Computed values

Na2CaGeCl6 (R3), (0001)-plane biaxial strain: -1.5% by GGA-PBEsol (remark: without LO-TO splitting) -> highest phonon wavenumber at q = 0 (without LO–TO splitting) 243 cm⁻¹
sapphire (Al2O3), zinc-fluorine pair (Zn(Al)–F(O)) by r2SCAN meta-GGA -> lowest energy found at a separation of 3.22 Å relative to the nearest-neighbor pair (charge state 0) 0.46 eV, lowest energy found at a separation of 3.43 Å relative to the nearest-neighbor pair (charge state 0) 0.49 eV, lowest energy found at a separation of 3.56 Å relative to the nearest-neighbor pair (charge state 0) 0.48 eV, lowest energy found at a separation of 3.86 Å relative to the nearest-neighbor pair (charge state 0) 0.34 eV, lowest energy found at a separation of 4.16 Å relative to the nearest-neighbor pair (charge state 0) 0.32 eV, lowest energy found at a separation of 4.33 Å relative to the nearest-neighbor pair (charge state 0) 0.44 eV
ScNiIrAl (F-43m), 193Ir Mössbauer parameters by r2SCAN meta-GGA -> Ir isomer shift relative to Ir metal 1.17 mm/s, Ir quadrupole splitting 0.00 mm/s
Sc2RhZn (P4/mmm) by WC -> theoretical band-gap energy 0.00 eV
InGa2BSb4 (P-4m2) by MS1 -> formation energy from the elements 0.13 eV per atom
Zn2TeSe (R3m), fluorine incorporated on the tellurium sublattice (F(Te)), in the growth limit that most favours this defect by r2SCAN+rVV10 with HSE06 band edges -> formation energy with the Fermi level at midgap 1.30 eV
CaRhIr2Ga4 (R-3m) by r2SCAN meta-GGA -> number of 4d electrons per rhodium atom in filled states 8.4, barycentre of the filled part of the Rh 4d band referenced to the Fermi energy -3.21 eV, number of 5d electrons per iridium atom in filled states 8.1, barycentre of the filled part of the Ir 5d band referenced to the Fermi energy -3.03 eV, number of 4s electrons per gallium atom in filled states 1.1, barycentre of the filled part of the Ga 4s band referenced to the Fermi energy -7.32 eV
TaMoC (C2/m) by DFT-LDA -> mass per unit volume 12.58 g/cm³, E_compound − E_competing phases 50 meV atom⁻¹, density of states at the Fermi energy 0.38 per eV per atom